formula & space group & case & functional & remark & result \\
\hline
RbNa₂TiF₆ & Pnnm, no. 58 & - & r2SCAN+U & - & main component V_zz of the EFG tensor at Rb -11.0 ×10²¹ V/m²; asymmetry parameter of the electric field gradient at Rb 0.30; Rb quadrupolar coupling magnitude 35.5 MHz; highest nuclear quadrupole resonance frequency of rubidium 18.0 MHz; main component V_zz of the EFG tensor at Na -1.04 ×10²¹ V/m²; asymmetry parameter of the electric field gradient at Na 0.89 \\
Cr5B3 & I4/mcm & at 3 GPa & r2SCAN-L & - & average DOS within approximately ±0.4 eV of the Fermi level 0.814 states/eV per atom \\
tetragonal HgCdTe₂(001) [zincblende (100)] covered by hexagonal NbN(101̄0) & - & - & r2SCAN+rVV10 & this method failed a lab check: work of separation & ideal work of separation 0.337 J/m² \\
Pa₂Co₆B & Fm3̄m, no. 225 & - & r²SCAN & the magnetic order is undecided & net magnetization 0.08 μ_B/atom \\
tetragonal InGaAs₂(112) [zincblende (110)] covered by cubic Nb(110) & - & - & r2SCAN+rVV10 & this method failed a lab check: work of separation & ideal work of separation 2.63 J/m² \\
La3SbN2 & Pmmn & - & HSE06 + spin-orbit coupling & - & S_undoped(300 K) -36 μV K⁻¹; S_undoped(600 K) 12 μV K⁻¹; S_undoped(900 K) 27 μV K⁻¹ \\
Ba4Ga4SnSe12 & P-421c & at 600 K & r2SCAN+rVV10 & - & lattice thermal conductivity along the a axis within a single 100 nm grain 0.44 W/(m·K); phonon thermal conductivity in the b direction inside one 100 nm grain 0.44 W/(m·K); lattice thermal conductivity κ_L of an individual 100 nm crystallite along the c axis 0.65 W/(m·K) \\
Sr₂Pd₂Ga & C2/c, no. 15 & - & r²SCAN & - & plasma frequency ω_p 2.51 eV; RMS Fermi velocity 5.06 ×10⁵ m/s; product of resistivity and mean free path 42.3 ×10⁻¹⁶ Ω m²; lowest plasma frequency ω_p 1.86 eV; maximum Drude plasma frequency 3.40 eV; resistivity × MFP along the best axis 25.0 ×10⁻¹⁶ Ω m² \\
CaMo₂O₄ & Fd3̄m, no. 227 & - & r2SCAN+U & - & main component V_zz of the EFG tensor at Ca -1.48 ×10²¹ V/m²; asymmetry parameter of the electric field gradient at Ca 0.53; Ca quadrupolar coupling magnitude 1.46 MHz; highest nuclear quadrupole resonance frequency of calcium 0.305 MHz; main component V_zz of the EFG tensor at Mo -3.97 ×10²¹ V/m²; asymmetry parameter of the electric field gradient at Mo 0.30 \\
calcium-ferrite-type CaGa₂O₄ & - & - & r²SCAN & - & frequency of the strongest IR mode 344 cm^-1; intensity of the strongest IR band 1325 km/mol; sum of IR intensities 4984 km/mol; highest infrared-active longitudinal optical mode frequency 679 cm^-1 \\
Ni₉CuGe₂ & P4/mmm, no. 123 & - & r2SCAN + spin-orbit coupling & - & m_L(Cu) with spins along the c direction 0.006 μ_B; orbital magnetic moment of copper with spins along the a axis 0.003 μ_B \\
Mg₅VO₆ & C2/m, no. 12 & - & r2SCAN+U & - & formation energy per atom -2.90 eV per atom \\
rhombohedral Ba₃As₂O₈(0001) covered by rhombohedral Ba₃V₂O₈(0001) & - & - & r2SCAN+rVV10 & - & ideal work of separation 1.38 J/m²; shortest distance across the interface 2.79 angstrom; potential step due to the interface dipole -0.0723 eV \\
Hf2Pd2InSb & I-42d & - & r²SCAN & without LO-TO splitting & highest optical phonon frequency at Γ 196 cm^-1 \\
BeCo₂O₄ & P6₃mc, no. 186 & - & Boltzmann equation in the hybrid HSE06 & - & fractional contribution of the wave-like channel to κ_ph at T = 300 K (BTE, HSE06 force constants) 0.66 %; κ_L anisotropy (max/min) at 300 K from the HSE06 phonon BTE 1.01; smallest principal value of the lattice thermal conductivity tensor at 300 K (HSE06) 57.6 W/(m·K); mean ratio of phonon linewidth to phonon frequency at 300 K from the Boltzmann equation with HSE06 force constants 0.26 %; average lattice thermal conductivity at 300 K from the Boltzmann transport equation (HSE06) 57.81 W/(m·K) \\
TlLuBeS₃ & Cmcm, no. 63 & - & r2SCAN shifted to the HSE06 gap & - & zero-frequency electronic refractive index 2.40; ε_∞ 5.77; RI at 589 nm 2.53; long-wavelength birefringence 0.053; birefringence at 589 nm 0.065; Abbe number V_d 15 \\